Simulation summary

Compound  Space group  System  Method  Remark  Substitution energy [eV]
Ti2PdZn intermetallic  F-43m  indium substituting for zinc, substitution level 1/8  SOGGA  doubtful: it includes the strain energy of another functional's geometry  0.0
MgHf5Ir6 intermetallic  C2/m  iron substituting for iridium (next to 6 Hf, 4 Ir and 2 Mg), substitution level 1/12  GGA-PBEsol  -  1.1